monoclinic AlMn3Sc2 [C2, no. 5] by r²SCAN -> formation energy per atom -0.3 eV per atom
triclinic Co(C2H8N2)(C2O4) [P-1, no. 2] by r2SCAN+rVV10 -> convex hull distance ΔE_hull 104 meV atom⁻¹, E_coh per atom 4.59 eV per atom, ρ_calc 2.16 g/cm3
tetragonal Hg2Rb3Br5Cl2 [I4/mmm, no. 139] by r2SCAN+rVV10 -> Cl-site Vzz 11.8 ×10²¹ V/m², η of the EFG at Cl 0.00, Cl quadrupolar coupling constant CQ (absolute value) 23.2 MHz, highest-frequency Cl NQR line 11.6 MHz
Fe2Al3Si [Fd-3m] by r²SCAN (remark: metallic, and in good metals electrons carry most of the heat) -> bulk/shear modulus ratio 1.43, speed of longitudinal sound waves 7.43 km/s, transverse sound velocity 4.47 km/s, mean sound velocity vm 4.94 km/s, Debye temperature 628 K, minimum lattice thermal conductivity 1.7 W/(m·K)
tetragonal Cu2RhSc [I4/mmm, no. 139] by r²SCAN -> Sc 3d PDOS at EF (states/eV/Sc atom) 0.39, Rh 4d PDOS at EF (states/eV/Rh atom) 0.21, Cu 3d PDOS at EF (states/eV/Cu atom) 0.041
xenotime YPO4 [I41/amd, no. 141] by G0W0@r2SCAN -> offset of the lowest direct bandgap above the fundamental bandgap in one-shot GW before excitonic corrections 0.04 eV
L12 FePd3 [Pm-3m], +4.5% biaxial strain in the (110) plane, other dimensions held by HSE (remark: without LO-TO splitting) -> highest-frequency Γ mode without LO–TO splitting 199 cm^-1
orthorhombic AgK2RbBr5 [Cmc21, no. 36] by r2SCAN+rVV10 -> convex hull distance ΔE_hull 67 meV atom⁻¹, E_coh per atom 2.87 eV per atom, ρ_calc 3.76 g/cm3
tetragonal PbHgCuAgSe4 [I-4, no. 82] by PET-OMAD-S (machine-learned potential) (remark: metallic, and in good metals electrons carry most of the heat; the lattice part leaves out scattering by electrons, so may be too high) -> lowest zone-center optical phonon frequency (negative if imaginary) 28.22 cm^-1, average κL at 300 K 0.909 W/(m·K), lattice thermal conductivity perpendicular to the c axis at 300 K 0.960 W/(m·K), lattice contribution to the c-axis thermal conductivity at 300 K 0.808 W/(m·K), κl,avg (300 K, no isotope scattering) 0.911 W/(m·K)
orthorhombic AgPdSr [Cmcm, no. 63] by r²SCAN -> atomic volume 23 A^3/atom
orthorhombic LiB6C [Amm2, no. 38] by r²SCAN -> avg. on-site spring constant k of Li 70 N/m, avg. on-site spring constant k of B 370 N/m, avg. on-site spring constant k of C 612 N/m
purple plague (Al2Au) [Fm-3m, no. 225] by r²SCAN -> a 6.006 Å, ρ_calc 7.694 g/cm3, average nearest-neighbour interatomic distance 2.601 Å, average distance from Al to its 4 nearest neighbors 2.601 Å [observed: a = 6.01 Å (fluorite type), density 7.5 g/cm³ (C1)]
hexagonal Li2O2 by r2SCAN+U+rVV10 -> formation energy per atom -1.6 eV per atom [observed: formation enthalpy -151.2 kcal/mol (298 K)]
I4/mmm Ba4As2O(001) on C2/c BiVO4(010) by r2SCAN+rVV10 with HSE06 band edges -> VBM of Ba4As2O relative to BiVO4 2.55 eV
4Hb-TaS2 by r2SCAN+rVV10 -> density of states at the Fermi level with spin-orbit coupling 0.43 per eV per atom, E_coh (SOC) 5.87 eV per atom [observed: TaS2 (phase not stated): cohesive energy 5.87 eV per atom]
orthorhombic Pu2CoHgO8 [Cmmm, no. 65] by HSE -> calculated electronic band gap 1.9 eV
tetragonal Ga3Ta5 [I4/mcm, no. 140], (110) plane strained biaxially by -0.8% by PET-MAD-S 1.6 (machine-learned potential) -> atomic volume 16 A^3/atom
tetragonal Ta2ZrN [P4/nmm, no. 129] by r²SCAN -> Eliashberg coupling constant λ 0.56, relative contribution of the three lowest phonon branches to λ 31 %, SC transition temperature (Tc) 2.0 K, superconducting Tc from anisotropic theory 2.4 K, McMillan Tc 2.3 K, critical temperature Tc estimated with the Allen–Dynes equation 2.3 K
monoclinic SnPt6Ba2As [C2/m, no. 12] by r²SCAN -> atomic volume 23 A^3/atom
orthorhombic SrGeS2 [Pmc21, no. 26], T = 300 K by r²SCAN -> 50% quantile of the κL-weighted phonon frequency distribution 53 cm^-1, 90% quantile of the κL-weighted phonon frequency distribution 145 cm^-1
tetragonal NiMgSi [P4/nmm, no. 129] by r²SCAN -> 3d-projected electron count per Ni site in the occupied bands 8.9, normalized first moment of the occupied Ni 3d projected density of states about EF -2.51 eV, 3p-projected electron count per Si site in the occupied bands 3.7, normalized first moment of the occupied Si 3p projected density of states about EF -3.51 eV
triclinic KSb2Se4 [P-1, no. 2] by r2SCAN+rVV10 -> single-crystal elastic constant C44 23.0 GPa, single-crystal elastic constant C55 8.2 GPa, single-crystal elastic constant C66 12.7 GPa, single-crystal elastic constant C14 -1.8 GPa, single-crystal elastic constant C15 -2.7 GPa, single-crystal elastic constant C16 10.9 GPa
rhombohedral Ga3Y [R-3m, no. 166] by r²SCAN -> CIELAB lightness 86, redness (a*) 0.00, CIELAB b* 2, chroma in the CIE L*a*b* colour space 2
orthorhombic Ca2SiO4(010)/monoclinic Ta2O5(100) by r2SCAN+rVV10 -> work of separation 1.58 J m-2, shortest interatomic distance across the interface 2.03 Å, interface dipole potential step ΔV -1.99 eV